Calculated properties

Al<sub>5</sub>CuW<sub>2</sub> in P-4m2 was studied in GGA-PBEsol, where its total magnetic moment equals 0.00 μB per formula unit.
Within r²SCAN, B<sub>2</sub>CoFeLa in I-4m2 is found to have a total magnetic moment of 0.00 μB per formula unit.